DFT results

According to DFT-PBEsol, Hg₃ZnMg₆S₂Te₈ [Cm, no. 8] has an energy of mixing from Mg3Zn2STe4 and Mg3Hg2STe4 in the R3m structure of 2.790 meV/atom.